{"compound": "chalcopyrite AgGaS2", "experiment": "bulk modulus = 60 GPa (isothermal, static compression)", "method": "revPBE+D3", "compression modulus [GPa]": 66}
{"compound": "fcc Ca", "space_group": "Fm-3m", "experiment": "bulk modulus = 17.5 GPa (298 K)", "method": "PET-OMAD, Reuss's bound at 300 K, on a structure that the potential relaxed and DFT didn't", "compression modulus [GPa]": 17}
{"compound": "monoclinic HfZr2Se4", "space_group": "C2/m", "method": "r2SCAN", "compression modulus [GPa]": 80}
{"compound": "La2Pd5Pt5", "space_group": "Pmmm", "method": "r2SCAN", "compression modulus [GPa]": 169}
{"compound": "tetragonal NiPd4In5", "space_group": "P4/mmm", "method": "r2SCAN", "compression modulus [GPa]": 135}
{"compound": "MgRh3H", "space_group": "Pm-3m", "method": "r2SCAN", "compression modulus [GPa]": 195}
{"compound": "TiAsSe4", "space_group": "C2/m", "method": "r²SCAN+rVV10", "compression modulus [GPa]": 34}
{"compound": "tetragonal Li2YAu4", "space_group": "I4/mmm", "method": "r2SCAN", "compression modulus [GPa]": 92}